Computed values

r2SCAN gives cubic CuIrTiHf (F-43m) a distance to the convex hull of 94 meV per atom, an atomisation energy per atom of 6.07 eV/atom, a DOS at the Fermi level of 0.85 per eV per atom, a bare Sommerfeld coefficient of 7.96 mJ/(mol K²), a density of 12.56 g/cm^3 and a formation energy per atom including spin-orbit coupling of -0.560 eV/atom.